LiCuCdSiSe4 in I-4
functional: HSEsol
E_form: -0.73 eV/atom